First-principles data

[r2SCAN] orthorhombic IrRhMg4La2 (001) in Amm2, No. 38, La-terminated, with 2 Mg beneath: vacuum work function = 2.67 eV
[r2SCAN] Ruddlesden–Popper Sn2Ba3O7 (112), terminated by half a plane of BaO, with Sn beneath: vacuum work function = 5.02 eV
[r2SCAN] cubic GaTaCo2 (110) in Fm-3m, No. 225, no spin: vacuum work function = 4.65 eV
[r2SCAN] D022 TiAl3 in I4/mmm, (112) surface: vacuum work function = 4.21 eV
[r2SCAN] cubic MnB4 (110) in Im-3m, No. 229, no spin: vacuum work function = 4.98 eV
[r2SCAN] cubic Pb2Ca6ON (110) in Fm-3m, No. 225: vacuum work function = 2.77 eV
[HSE06] Pd5Zn4Al in P4/mmm, (110) surface, 4.4 Å film (remark: doubtful): vacuum work function = 4.48 eV
[PBEsol] monoclinic Ni7Pt2Co2 (110) in C2/m, No. 12, 9.7 Å film: vacuum work function = 4.71 eV
[PBEsol] Ag2Au8Sc, (100)-oriented film, about 14 Å thick (on the ordered crystal's own axes), with Zn for the outermost Ag: vacuum work function = 4.45 eV
[r2SCAN] α-WB (001): vacuum work function = 4.56 eV
[r2SCAN+SOC] tetragonal Nb4N5 (110) in I4/m, No. 87, 14.5 Å film: vacuum work function = 3.42 eV
[r2SCAN] PrPt3Cu2 in P6/mmm, (21-31) surface: vacuum work function = 4.34 eV
[r2SCAN] tetragonal TiScP (100) in P4/nmm, No. 129, 13.0 Å film: vacuum work function = 3.76 eV
[r2SCAN] tetragonal In2Zr (101) in I41/amd, No. 141, In-terminated, with In, In and Zr beneath: vacuum work function = 4.14 eV
[r2SCAN] monoclinic FeGe (110) in C2/m, No. 12: vacuum work function = 4.77 eV
[r2SCAN] half-Heusler BiPtEr (111), Bi-terminated, with Pt beneath: vacuum work function = 4.74 eV
[r2SCAN+rVV10] cubic BiBa3O (211) in Pm-3m, No. 221: vacuum work function = 2.39 eV
[r2SCAN] orthorhombic PtIrY2Si4 (001) in Amm2, No. 38, Pt-terminated, with 2 Si beneath: vacuum work function = 4.79 eV
[HSEsol] orthorhombic Ni3PtCo2 (010) in Amm2, No. 38, 7.7 Å film (remark: doubtful: the run may have ended in a false, metastable or unconverged electronic or spin state): vacuum work function = 4.44 eV
[r2SCAN] inverse perovskite InTb3N (100), Tb2N-terminated, with TbIn beneath: vacuum work function = 3.15 eV
[r2SCAN] orthorhombic Co2FeB (110) in Pnma, No. 62: vacuum work function = 4.87 eV
[r2SCAN] LaNiRuSi2 in I-4m2, (103) surface, ending in Ni over Si: vacuum work function = 3.64 eV
[r2SCAN] hexagonal SnCdEu (10-11) in P63mc, No. 186, Cd-terminated, with Sn beneath: vacuum work function = 3.42 eV
[r2SCAN] orthorhombic In2Au4Pd (010) in Cmmm, No. 65, terminated by 4 Au, with PdIn2 beneath: vacuum work function = 4.84 eV